First-principles data

Compound, Space group, Method, Remark, Result
trigonal Hg₂SSe, "P3m1, No. 156", GGA-PBE, -, cell volume 115.8 Å³; number of atoms in the cell 4
trigonal intermetallic CoNiCu, "P3m1, No. 156", GGA-PBEsol, -, unit cell volume 32.03 Å³; number of atoms in the cell 3
monoclinic Na₃Mn₂SbS₆, "C2/m, No. 12", r2SCAN meta-GGA, -, unit cell volume 480.5 Å³; number of atoms in the cell 24
defect stannite HgGa₂S₄, -, r2SCAN meta-GGA, -, unit cell volume 317.2 Å³; number of atoms in the cell 14
rhombohedral magnesium scandium selenide (MgSc₂Se₄), "R3̄m, No. 166", rVV10, -, cell volume V (hexagonal axes) 587.6 Å³; number of formula units Z 3
orthorhombic Ba₃(O₂)₇, "Amm2, No. 38", r2SCAN+rVV10, -, unit cell volume (Z = 2) 505.9 Å³
Ta4N3, I4/mmm, r2SCAN meta-GGA, -, conventional cell volume 164.6 Å³; number of formula units Z 2
Cd5OTe4, I-4m2, PET-OMat-S (machine-learned potential), -, unit-cell volume (Z = 2) 623.4 Å³
hexagonal calcium oxide (CaO), "P6₃/mmc, No. 194", r2SCAN meta-GGA, -, unit-cell volume (12 atoms) 165.5 Å³; volume per atom 13.79 Å³
WGe2, P6222, PET-OMAD-S (machine-learned potential), -, unit cell volume 134.0 Å³; number of formula units Z 3
Ba2MgMoO6, Fm-3m, r2SCAN+U, -, volume of the unit cell 531.2 Å³; number of atoms in the cell 40
FeSc7Br12, R-3, r2SCAN+rVV10, -, "volume of the conventional unit cell (hexagonal axes, 60 atoms) 1571 Å³; volume per atom 26.19 Å³"
Sn6SiGe5, Cm, HSE06 hybrid DFT, -, unit cell volume 680.3 Å³; number of formula units Z 2
tetragonal PtZnC₄N₄, "P4₂/mcm, No. 132", r2SCAN+rVV10, -, unit cell volume 378.3 Å³; number of atoms in the cell 20
tetragonal BaRh₂AsP, "I4mm, No. 107", DFT-LDA, -, unit-cell volume 196.4 Å³; number of atoms in the cell 10
monoclinic lithium tin arsenide (LiSn₂As₂), "C2/m, No. 12", r2SCAN meta-GGA, -, cell volume 238.4 Å³; number of atoms in the cell 10; volume per atom 23.84 Å³
orthorhombic intermetallic Sc₄Ni₃Rh, "Pmmm, No. 47", r2SCAN meta-GGA, -, unit cell volume 127.0 Å³; number of formula units Z 1; volume per atom 15.87 Å³
H2AlBr5, P1, rVV10, -, unit cell volume (Z = 1) 212.9 Å³
trigonal chromium titanium tantalum nitride (CrTiTaN₃), "P3̄m1, No. 164", PET-OMat-S (machine-learned potential), -, cell volume 116.5 Å³; number of atoms in the cell 12; volume per atom 9.708 Å³
triclinic VMoS₄F, "P1, No. 1", r2SCAN+rVV10, -, cell volume V (Z = 6) 736.7 Å³
hexagonal intermetallic IrAl₃, "P6₃/mmc, No. 194", GGA-PBE, -, cell volume V 124.3 Å³; number of formula units Z 2
tetragonal intermetallic Mn₄Ni₅, "I4/mmm, No. 139", MEAM (force field), not the ground state, volume of the unit cell 209.0 Å³; number of atoms in the cell 18; volume per atom 11.61 Å³
monoclinic lithium iron fluoride (LiFe₂F₆), "C2, No. 5", r2SCAN+U, -, unit cell volume 197.6 Å³; number of atoms in the cell 18
rhombohedral lanthanum indium telluride (La₂InTe), "R3̄m, No. 166", r2SCAN meta-GGA, -, cell volume (hexagonal axes) 420.3 Å³; number of formula units Z 3; volume per atom 35.02 Å³
beta-GaN, -, r2SCAN meta-GGA, -, unit cell volume 93.57 Å³; number of formula units Z 4
cubic sodium lithium chloride (Na₃LiCl₄), "Pm3̄m, No. 221", GGA-PBE, -, volume of the unit cell 174.8 Å³; number of atoms in the cell 8
rock-salt CsF, Fm-3m, vdW-DF-cx, -, cell volume 214.9 Å³; number of atoms in the cell 8
orthorhombic intermetallic AuNi₃, "Pmmm, No. 47", PET-OMat-S (machine-learned potential), -, unit cell volume (Z = 1) 50.37 Å³
Sc8Fe2InGa5, I4/mmm, r2SCAN+rVV10, -, cell volume V 574.1 Å³; number of formula units Z 2; volume per atom 17.94 Å³
tetragonal copper indium aluminum telluride (Cu₂InAlTe₄), "I4̄, No. 82", HSE06 hybrid DFT, -, cell volume 465.6 Å³; number of atoms in the cell 16
trigonal W₃SiN₆, "P31m, No. 157", r2SCAN meta-GGA, -, cell volume V 645.0 Å³; number of atoms in the cell 60
orthorhombic hafnium zirconium oxide (HfZrO), "Cmmm, No. 65", GGA-PBEsol, -, unit cell volume 184.4 Å³; number of formula units Z 4; volume per atom 15.37 Å³